First-principles data

Compound, Space group, Theory, Result
IrNi₂Sr, "Pmmn, orthorhombic", r2SCAN, volume of the conventional unit cell 155.9 Å³; number of formula units Z 2; volume per atom 19.49 Å³
γ-CuTi, -, PBE, volume of the conventional unit cell 57.80 Å³; number of formula units Z 2; volume per atom 14.45 Å³
Al₂CuNi, "Fm3̄m, cubic", r2SCAN, volume of the conventional unit cell (16 atoms) 195.4 Å³; volume per atom 12.21 Å³
Sn₄Ge₉Pb₃, "P3m1, trigonal", PBEsol, volume of the conventional unit cell 461.5 Å³; number of atoms in the cell 16; volume per atom 28.85 Å³
AlMn₅Nb₄, "P4/mmm, tetragonal", PBEsol, volume of the conventional unit cell 135.7 Å³; number of atoms in the cell 10; volume per atom 13.57 Å³
barium bismuth tantalate, "I4/mmm, tetragonal", r2SCAN, volume of the conventional unit cell (28 atoms) 383.9 Å³; volume per atom 13.71 Å³
Ni₆NbTe₂, "I4mm, tetragonal", r2SCAN, volume of the conventional unit cell 266.8 Å³; number of formula units Z 2
BiTl₃Te₂, "I4/mmm, tetragonal", r²SCAN+rVV10, volume of the conventional unit cell 381.4 Å³; number of formula units Z 2
InGaAsBi, "P4̄m2, tetragonal", PBEsol, volume of the conventional unit cell (Z = 2) 238.6 Å³
CoFe₆, "I4/mmm, tetragonal", MACE-MPA-0 (machine-learned potential), volume of the conventional unit cell 165.3 Å³; number of atoms in the cell 14
Au₂SrBa₃O, "C2/m, monoclinic", MACE-MPA-0 (machine-learned potential), volume of the conventional unit cell (14 atoms) 466.4 Å³
Re₂Ca₂NaRbO₁₀, "P4/nmm, tetragonal", r2SCAN, volume of the conventional unit cell (32 atoms) 557.8 Å³
AuMg₄Sc₅, "P4/mmm, tetragonal", r2SCAN, volume of the conventional unit cell 223.0 Å³; number of atoms in the cell 10; volume per atom 22.30 Å³
HfLiGe₂, "P4/nmm, tetragonal", r2SCAN, volume of the conventional unit cell (Z = 2) 134.8 Å³
Pt₂CdZnMg₂O₈, "Imm2, orthorhombic", MACE-MPA-0+D3(BJ) (machine-learned potential), volume of the conventional unit cell (28 atoms) 328.9 Å³
AlIn₇Fe₆O₂₁, "P6₃/m, hexagonal", r²SCAN+U, volume of the conventional unit cell (Z = 2) 817.6 Å³